Task: estimate the DD-RSH-CAM, as a correction to r2SCAN+rVV10 result for the (0 0 1) facet of Er(OH)Se (P2_1/m) (remark: about 0.7 eV more on a face of like energy; 4f levels left out).
Answer: surface DD-RSH-CAM ionization potential 5.18 eV and surface DD-RSH-CAM electron affinity 1.55 eV